Computed values

r²SCAN+rVV10 gives Ca₂PdSi [R3m] a layer strain when freed of 2.4 %, a layer spacing in the crystal of 7.49 Å and a shortest contact between layers of 4.41 Å.